Calculated properties

Hg$_{3}$Po$_{2}$Br$_{2}$ (I2$_{1}$3) by r2SCAN+rVV10 → energy above the hull (EAH) 0.0 meV per atom, cohesive energy 1.79 eV/atom, ρ$_{calc}$ 8.67 g/cm3, formation energy per atom including spin-orbit coupling -0.314 eV/atom
URb$_{5}$S$_{6}$ (C2/m) by r2SCAN+rVV10 → mean atomic volume 32.3 Å³/atom
GaAuHf (P$\bar{6}$m2), electron transport by HSE06 + spin-orbit coupling → thermoelectric power at 900 K and a carrier density of 1e+18 cm⁻³ -14 uV/K, thermoelectric power at 900 K and a carrier density of 1e+19 cm⁻³ -14 uV/K, thermoelectric power at 900 K and a carrier density of 1e+20 cm⁻³ -15 uV/K, thermoelectric power at 900 K and a carrier density of 1e+21 cm⁻³ -21 uV/K
Mo$_{4}$NbAl$_{3}$ (P4/mmm) by LDA → mean density of states in a window of roughly ±0.2 eV centred on E$_{F}$ 0.650 states/eV per atom
Zr$_{2}$In$_{2}$MnS$_{6}$(10$\bar{1}$) (C2/m), 3 S termination above MnIn$_{2}$Zr$_{2}$, from the bulk band edges by r2SCAN → surface electron affinity 3.90 eV
CeCrAs$_{2}$O$_{8}$ (P$\bar{3}$) by r2SCAN+U → opposite-spin valence band edge below the VBM 1.58 eV, onset of opposite-spin states above the bottom of the conduction band 0.85 eV
orthorhombic cadmium diphosphide, at 600 K by r2SCAN → a-axis lattice thermal conductivity 4.0 W/mK, κ$_{ph}$ ∥ b 3.9 W/mK, phonon thermal conductivity parallel to c 4.6 W/mK
MoCr$_{2}$SiO$_{6}$ (P1), at 300 K by r2SCAN+U → cubic force at classical thermal amplitudes (% of harmonic) 13, percentage share of four-phonon interactions in the scattering of heat-conducting phonons 3, percentage of lattice thermal conductivity from wave-like tunnelling 2
La2Pd4AlSi3 (P-4m2) by r2SCAN → absolute value of eQV_zz/h at the aluminum nucleus 5.79 MHz, frequency of the uppermost Al NQR line 1.74 MHz
Tl$_{6}$Zr (Fm$\bar{3}$m) by PBEsol (remark: doubtful) → mean density of states in a window of roughly ±0.2 eV centred on E$_{F}$ 0.478 states/eV per atom
Cs3Tb2DyS6 (C2/m), Dy on Tb's site by HSE06 (remark: 4f levels left out) → (+2/0) charge transition level above the VBM 0.04 eV, (+2/0) charge transition level below the CBM 2.95 eV
MgTiCu4Zn2 (P4/mmm) by r2SCAN → L* (CIELAB colour) 74, CIELAB red-green coordinate a* 4, CIELAB b* -5, colour coordinate C* (CIELAB) 7
alpha-thorium dicarbide by r2SCAN (remark: without LO-TO splitting) → highest-frequency Γ mode without LO–TO splitting 1552 cm-1
HfTi2Ga4 (I4/mmm) by r2SCAN → Ga–Ga nearest-neighbor distance 2.54 Å, minimum titanium–gallium bond distance d$_{min}$ 2.71 Å, minimum hafnium–gallium bond distance d$_{min}$ 2.80 Å
GaSc$_{4}$SiN$_{2}$ (P$\bar{6}$m2) by r2SCAN → unscreened Drude plasma energy 3.93 eV, minimum unscreened ħω_p over polarizations 1.26 eV, lowest plasmon energy 13.80 eV, quasi-static Q$_{LSPR}$ (−ε$_{1}$/ε$_{2}$) at 633 nm 0.09, opaque-surface solar absorptance α$_{sol}$ 45 %
InLa$_{5}$S$_{4}$ (I4/m) by r2SCAN+rVV10 → product of resistivity and electron mean free path along the least favourable axis 33.8 ×10⁻¹⁶ Ω m²
tetragonal BiOBr (P4/nmm), holes by r2SCAN + spin-orbit coupling → thermoelectric power at 300 K and a carrier density of 1e+18 cm⁻³ 668 uV/K, thermoelectric power at 300 K and a carrier density of 1e+19 cm⁻³ 471 uV/K, thermoelectric power at 300 K and a carrier density of 1e+20 cm⁻³ 279 uV/K, thermoelectric power at 300 K and a carrier density of 1e+21 cm⁻³ 127 uV/K
Y$_{8}$SiAs$_{3}$Te$_{4}$ (R$\bar{3}$m) by r2SCAN+rVV10 → calculated energy band gap 0.00 eV
PtCoGe$_{2}$Si$_{2}$ (R$\bar{3}$m) by PBEsol → formation enthalpy -0.40 eV/atom
Ni$_{6}$BSi$_{2}$ (P31m), neutral vacant Si site ($\mathrm{Va_{Si}}$), 27-atom cell, from the pure elements by r2SCAN → E$_{form}$ 2.92 eV
Rb2KMg3H9 (R-3m) by r2SCAN → magnetic moment per atom 0.00 μB per atom
BeCd$_{3}$Se$_{4}$ (P$\bar{4}$3m) by r2SCAN + spin-orbit coupling → electrical conductivity per relaxation time σ/τ of the undoped material at 900 K 0.00050 ×10¹⁸ per Ω m s
Ca2Sb2S5 (P21/c) by r2SCAN+rVV10 shifted to the HSE06 gap → calculated optical absorption onset relative to E$_{g}$ 0.00 eV, E$_{onset}$ (direct absorption, α = 10/μm) 2.63 eV, absorption coefficient at 589 nm from direct transitions 0.00 per μm, photovoltaic efficiency limit of a 0.5 μm film from direct optical transitions 19.5 %
Fd$\bar{3}$m Si(111) covered by P4$_{2}$/mnm MgF$_{2}$(110), lattice match 3 by r2SCAN+rVV10 → shortest distance across the interface 1.87 Å